Computed values

Sr2FeF6 (Cmce)
functional: PBE+U
magnetic moment: 4.00 μB/formula unit

MoFe4 (I4/mmm)
functional: PBEsol+SOC
magnetic moment: 8.66 μB/formula unit

MnFe3N4 (P-43m)
functional: r2SCAN meta-GGA
magnetic moment: 0.78 μB/formula unit

Ti2Nb4CN5 (P3m1)
functional: DFT (PBEsol)
remark: another spin order may be lower
magnetic moment: 0.65 μB/formula unit

cubic SrRuO3
functional: DFT (PBE)
remark: doubtful
magnetic moment: 1.70 μB/formula unit

Ni3O4 (Cmmm)
functional: HSE06 hybrid DFT
magnetic moment: 0.00 μB/formula unit

NaGaSiO4 (P63)
functional: r2SCAN meta-GGA
magnetic moment: 0.00 μB/formula unit

MnVTe4 (P2/m)
functional: r²SCAN+rVV10
magnetic moment: 4.58 μB/formula unit

Ga2TiO2 (P-3m1)
functional: r2SCAN meta-GGA
magnetic moment: 0.00 μB/formula unit

BiTe2 (C2/m)
functional: r²SCAN+rVV10
magnetic moment: 0.00 μB/formula unit

Cu5Sn7 (I4mm)
functional: r²SCAN+rVV10
magnetic moment: 0.00 μB/formula unit

RbPtSn2 (Cmcm)
functional: r²SCAN+rVV10
magnetic moment: 0.00 μB/formula unit